{"compound": "orthorhombic Sr3As2", "space_group": "Pnma, no. 62", "method": "r2SCAN+rVV10", "shear modulus G [GPa]": 24.2, "E [GPa]": 60.3, "ν": 0.24, "density [g/cm^3]": 4.32, "bulk modulus [GPa]": 38.9, "elastic anisotropy (universal index)": 0.09}
{"compound": "monoclinic P3TeO9", "space_group": "Cc, no. 9", "method": "r2SCAN meta-GGA", "shear modulus G [GPa]": 15.6, "E [GPa]": 39.7, "ν": 0.27, "density [g/cm^3]": 3.35, "bulk modulus [GPa]": 22.6, "elastic anisotropy (universal index)": 4.0}
{"compound": "trigonal CaSb4Te7", "space_group": "P-3m1, no. 164", "method": "r2SCAN meta-GGA", "shear modulus G [GPa]": 15, "E [GPa]": 37}
{"compound": "cubic Mg3Ga", "space_group": "Pm-3m, no. 221", "method": "r2SCAN meta-GGA", "shear modulus G [GPa]": 26, "E [GPa]": 66}
{"compound": "hexagonal Sc6PtAs2", "space_group": "P-62m, no. 189", "method": "r2SCAN meta-GGA", "shear modulus G [GPa]": 47.8, "E [GPa]": 122, "ν": 0.28, "density [g/cm^3]": 5.55, "bulk modulus [GPa]": 90.7, "elastic anisotropy (universal index)": 0.36}
{"compound": "tetragonal BaSr3Pd", "space_group": "I4mm, no. 107", "method": "r2SCAN+rVV10", "shear modulus G [GPa]": 9.8, "E [GPa]": 24.2, "ν": 0.23, "density [g/cm^3]": 3.59, "bulk modulus [GPa]": 14.6, "elastic anisotropy (universal index)": 0.19}
{"compound": "Hf3CS3", "space_group": "P21/m", "method": "r2SCAN meta-GGA", "shear modulus G [GPa]": 74.2, "E [GPa]": 178, "ν": 0.20, "density [g/cm^3]": 8.64, "bulk modulus [GPa]": 97.2, "elastic anisotropy (universal index)": 0.24}
{"compound": "monoclinic Nb2S3", "space_group": "C2/m, no. 12", "method": "r2SCAN meta-GGA", "shear modulus G [GPa]": 54.7, "E [GPa]": 137, "ν": 0.25, "density [g/cm^3]": 5.19, "bulk modulus [GPa]": 90.1, "elastic anisotropy (universal index)": 1.1, "experiment": "Nb2S3 (phase not stated): density 5.9 g/cm³ (pycnometry)"}